Calculations on tetragonal La2Au4Ge3Sb (space group P-4m2, tetragonal) with DFT (r2SCAN) yield a lightness (L*) of 79, a CIE a* of -1, a CIE b* of 1 and a CIELAB chroma C* of 1.